cubic V<sub>4</sub>GeS<sub>8</sub> by DFT-r2SCAN (remark: other calculations of this phase find no net moment) -> magnetic moment 4.09 μB/formula unit